Calculated properties

Crystal, Space group, Functional, Remark, Alloy formation enthalpy from the Pm-3m parent compounds BaRa₃F₈ and BaPb₃F₈ [meV per atom]
BaRa2PbF8, P4/mmm, SCAN, doubtful: it includes the strain energy of another functional's geometry, 12.08